Calculated properties

tetragonal GaLi2BS4 (space group I-4) by r2SCAN+rVV10 -> bulk elastic modulus 61 GPa
orthorhombic La4SiO8 (space group Pnma), oxygen-site carbon (C_{O}), Wyckoff 4c, x = 0.34, y = 0.25, z = 0.76, in the chemical potential limit that most favors the defect by r2SCAN with HSE06 band edges (remark: further charges may be stable) -> charge-state +4 formation energy (E_F at the VB maximum) -6.92 eV, charge-state +3 formation energy (E_F at the VB maximum) -4.62 eV, charge-state +2 formation energy (E_F at the VB maximum) -1.87 eV, charge-state 0 formation energy (E_F at the VB maximum) 3.40 eV, charge-state -1 formation energy (E_F at the VB maximum) 6.13 eV, charge-state -2 formation energy (E_F at the VB maximum) 9.62 eV
hexagonal RbSrCO3F (space group P-6m2) by DFT-r2SCAN (remark: signs depend on the cell's orientation) -> d22 coefficient for second-harmonic generation 2.00 pm/V
monoclinic Zn2ScY6 (space group C2/m) by DFT-r2SCAN -> shear modulus 24.4 GPa, Young modulus 62.6 GPa, Poisson's ratio 0.28, theoretical density 4.77 g/cm^3, hydrostatic bulk modulus 47.5 GPa, elastic anisotropy index Aᵁ 1.1
(130)-oriented orthorhombic Al2BiLaO6 surface (space group Imm2), terminated by half a plane of LaO over O, from the bulk band edges by DFT-HSE06 -> conduction band minimum below the vacuum level 1.67 eV
rhombohedral SnAu2Sb2 (space group R-3m), +3% (0001) biaxial strain by DFT-HSE06 -> calculated energy gap 0.00 eV
cubic manganese iodine boracite (space group F-43c) by r2SCAN+U shifted to the HSE06 gap -> optical absorption edge at 10 μm⁻¹ (direct transitions only) 6.15 eV, direct absorption coefficient at 589 nm 0.00 per μm, ideal solar cell efficiency η (thickness L = 0.5 μm, direct absorption) 0.0 %
orthorhombic zinc diarsenide (space group Pna2_1), keeping the ZnP2 lattice by PET-MAD-S 1.6 (machine-learned potential) (remark: without LO-TO splitting) -> highest optical phonon frequency at Γ 358 1/cm
T-yttrium niobate, uniaxially strained by -0.75% along [001] by r2SCAN+D3(BJ) -> wavenumber of the lowest-lying optical phonon at the Brillouin zone centre (negative if imaginary) 112.5 1/cm, relative permittivity ε_r (electronic contribution, averaged over directions) 4.462, zero-frequency electronic refractive index (directional average) 2.112, refractive index difference n_e − n_o -0.066
monoclinic AgGe2Te3 (space group C2/c), +1% (010) biaxial strain by DFT-r2SCAN -> mean atomic volume 25.9 A^3/atom
tetragonal platinum(II) sulfide (space group P4_2/mmc), uniaxially strained by -1% along [100] by GFN1-xTB (tight binding) -> wavenumber of the lowest-lying optical phonon at the Brillouin zone centre (negative if imaginary) 75.55 1/cm
rhombohedral Ga2In2BAs5 (space group R3m), -3% (0001) biaxial strain by MACE-MPA-0 (machine-learned potential) -> mean atomic volume 23.2 A^3/atom